DFT results

Task: estimate the r²SCAN+DMFT at 600 K, paramagnetic result for NaGdTi2O6 in Pmn2_1, No. 31.
Answer: largest instantaneous local magnetic moment along one axis from DMFT 1.14 μB and largest long-lived local moment of the paramagnet along a single axis from dynamical mean-field theory 0.00 μB

Q: What does PBEsol+DMFT at 600 K, paramagnetic give for FeSiP$_{3}$O$_{11}$ in R-3c?
A: The largest instantaneous local magnetic moment along one axis from DMFT is 4.76 μB, the largest long-lived local moment of the paramagnet along a single axis from dynamical mean-field theory is 4.74 μB and the paramagnetic bandgap E$_{g}$ calculated with DMFT is 5.5 eV.

Task: estimate the r²SCAN+DMFT at 600 K with a fixed double counting, paramagnetic result for FeGa2Se4 in P-42m.
Answer: largest instantaneous local magnetic moment along one axis from DMFT 3.50 μB and largest long-lived local moment of the paramagnet along a single axis from dynamical mean-field theory 3.44 μB